Simulation summary

Q: What does r²SCAN give for Al<sub>3</sub>CuZr<sub>12</sub> in P4/mmm?
A: The unit-cell volume (16 atoms) is 331.2 Å³.

Task: estimate the PBEsol result for bcc indium.
Answer: unit-cell volume (2 atoms) 51.43 Å³

Q: What does r²SCAN give for CIn<sub>5</sub>Ti<sub>2</sub> in P-3m1?
A: The unit-cell volume (Z = 1) is 162.1 Å³.

Task: estimate the r2SCAN+rVV10 result for delafossite platinum cobaltate.
Answer: unit-cell volume (hexagonal axes, Z = 3) 121.6 Å³

Task: estimate the PET-OMat-S (machine-learned potential) result for AgGe<sub>2</sub>LiSr in I-4m2.
Answer: unit-cell volume (Z = 2) 216.0 Å³

Q: What does PBE give for As<sub>2</sub>Ga<sub>4</sub>PSb in Pmm2?
A: The unit-cell volume is 195.4 Å³, the number of formula units Z is 1 and the volume per atom is 24.43 Å³.

Q: What does HSE06 give for IrPTe in P213?
A: The unit-cell volume is 219.0 Å³ and the number of atoms in the cell is 12.

Q: What does r²SCAN give for Cs<sub>3</sub>FH<sub>2</sub> in I4/mmm?
A: The unit-cell volume is 360.9 Å³, the number of formula units Z is 2 and the volume per atom is 30.07 Å³.